DFT results

Ni₂La₃As₂N₃ (001) in I4/mmm, No. 139 (LaN-terminated, with N beneath and, on the other side, N-terminated, with La beneath) was studied in r2SCAN, where its mean surface energy equals 0.93 J/m² and its mean tensile surface stress averaged over directions equals 2.2 N/m.

Within r²SCAN+rVV10, Pnma SrZrO3(010) on P-6m2 WN(10-10) (remark: it rests on a soft mode; this method missed its lab check) is found to have a static permittivity of the film along the normal of 34.7.

Within Boltzmann equation in r²SCAN+rVV10, ScBiTe₃ in R3m, No. 160 is found to have a share of the lattice thermal conductivity that is tunnelling between modes at 300 K by the Boltzmann equation in r2SCAN of 2.00 %, a ratio of the lattice thermal conductivity in r2SCAN with dispersion forces at 300 K in the best direction to that in the worst of 3.1, a lattice thermal conductivity in its worst direction at 300 K by the Boltzmann equation in r2SCAN of 0.98 W/(m K), a mean width of the phonons, as a share of their frequency, in r2SCAN with dispersion forces at 300 K of 1.8 % and a mean lattice thermal conductivity at 300 K by the Boltzmann equation in r2SCAN of 2.34 W/(m K).

Interstitial H in La2SiO5 in P21/c was studied in DD-RSH-CAM (remark: further charges may be stable), where its transition level above valence band (+1/-1) equals 5.04 eV and its transition level below conduction band (+1/-1) equals 2.67 eV.

Within rVV10, CrPbO₄ in P2₁/c, No. 14 is found to have an elastic constant C33 of 87.4 GPa, an elastic constant C44 of 25.3 GPa and an elastic constant C66 of 16.4 GPa.

Within r2SCAN, ZrHfAs in P6̄2m, No. 189 is found to have an interband ε2 (3 eV) of 9.1 and an interband ε2 (5 eV) of 9.8.

Ca₃SiO in Imma, No. 74 (+1% axial strain along [010] at fixed cross-section) was studied in r2SCAN, where its energy relative to the unstrained cell equals 0.741 meV/atom and its uniaxial stress, positive in tension equals 1.292 GPa.

Within r²SCAN with spin–orbit coupling, K2BeGeSe4 in I-4 is found to have a valence spin splitting of 13 meV, a valence spin splitting coefficient α of 0.25 eV Å and a conduction spin splitting of 38 meV.

Within r2SCAN, Nb₃Si₂ in P4/mbm, No. 127 is found to have a highest mode slope of 3.7 cm-1/GPa, a highest mode Gruneisen parameter of 1.60, a least Gruneisen parameter of modes from 50 cm-1 of 1.2 and a bulk modulus of 202 GPa.

Within r2SCAN, In2SiF6 in P63mc is found to have an energy of formation of -2.74 eV/atom.

Cu₂Sr₃O₄F₂ in I4/mmm, No. 139 was studied in r²SCAN shifted to the HSE06 gap, where its refractive index at 589 nm (across c) equals 2.44 and its refractive index at 589 nm (along c) equals 1.78.

Hole carriers in Ru₅Ta₃B₂ in P4/mbm, No. 127 was studied in r²SCAN with spin–orbit coupling (remark: The undoped crystal's own electrons and holes change the coefficient by 10 μV/K or more up to 10²¹ per cm³ at 300 K, up to 10²¹ at 600 K and up to 10²¹ at 900 K, and the second set's often at heavier doping and lower temperature too. Those values, of which some even have their sign reversed, hang on the overlap, and on giving electrons and holes the same relaxation time. r2SCAN can close a real gap. HSE06 gives these bands no gap), where its Seebeck coefficient at 900 K (doping 1e+18 per cm³) equals -7 μV/K, its Seebeck coefficient at 900 K (doping 1e+19 per cm³) equals -7 μV/K, its Seebeck coefficient at 900 K (doping 1e+20 per cm³) equals -7 μV/K and its Seebeck coefficient at 900 K (doping 1e+21 per cm³) equals -5 μV/K.

Within r²SCAN+U, the F 1s XPS peak of MgCrVP₂O₈F₂ in P1̄, No. 2 is found to have a binding energy from the valence band top of 685.02 eV.

Within r²SCAN+rVV10, Al₂BaS₄ in P4/nbm, No. 125 (at a temperature of 600 K) is found to have a cubic forces at classical thermal displacements percent of harmonic of 23, a four phonon percent of heat carrying phonons scattering of 16 and a tunnelling percent of conductivity of 6.

body-centered cubic V was studied in PBEsol, where its density equals 6.53 g/cm³, its energy above competing phases equals 0 meV/atom and its states at Fermi level equals 1.71 per eV per atom. Measurements on it find a density of 5.96 g/cm³ (cubic).

Within r²SCAN+rVV10, CsTeSe₃ in P2₁/c, No. 14 is found to have an electrons per atom (filled shells, Se 4p) of 4.4 and a band centre from the valence band top (filled shells, Se 4p) of -3.05 eV.

Within DD-RSH-CAM, Se vacancy in Ag2ZnSiSe4 in I-4 is found to have a transition level above valence band (+2/0) of 0.89 eV and a transition level below conduction band (+2/0) of 1.58 eV.

CdCl2-type MgCl₂ (+3.6% shear, axes [11̄00] and [112̄0]) was studied in r²SCAN+D3(BJ), where its lowest optical phonon at the zone centre (negative if imaginary) equals 158.0 cm⁻¹.

TaLa₂NaO₆ in P2₁/c, No. 14 was studied in r2SCAN, where its rms displacement along one axis at 0 K (Na) equals 0.058 Å, its rms displacement along one axis at 0 K (La) equals 0.035 Å, its rms displacement along one axis at 0 K (Ta) equals 0.028 Å and its rms displacement along one axis at 0 K (O) equals 0.059 Å.

GaCsO₂ in Cmce, No. 64 was studied in HSE06, where its calculated least direct gap equals 4.91 eV and its calculated band gap with spin-orbit coupling equals 4.76 eV.

Al₂IrCr in Fm3̄m, No. 225 was studied in r2SCAN, where its magnetisation equals 0.69 T and its spin polarisation at Fermi level equals 70 %.

In₂H₂Te₂SO₁₁ in C2/c, No. 15 was studied in r²SCAN+rVV10 shifted to the HSE06 gap, where its refractive index at 589 nm (along b) equals 1.87, its refractive index at 589 nm (at 31° from a) equals 1.89 and its refractive index at 589 nm (at 49° from c) equals 1.90.

Fe replacing Ni in AuNi₄Ho in F4̄3m, No. 216 (25% Fe-doped) was studied in PBEsol, where its lattice constant a equals 6.898 Å and its mean distance from the doped site to its 6 nearest neighbours equals 2.418 Å.

Within r2SCAN, Zr₄AlN₂S in P6̄m2, No. 187 is found to have a mean Bader basin volume (Al) of 24.8 Å³, a mean Bader basin volume (Zr) of 13.8 Å³, a mean Bader basin volume (N) of 12.6 Å³ and a mean Bader basin volume (S) of 20.3 Å³.